Calculated properties

* lithium zinc molybdenum oxide (Li2ZnMo2O8) [R3, no. 146]: r²SCAN+U bulk modulus 27 GPa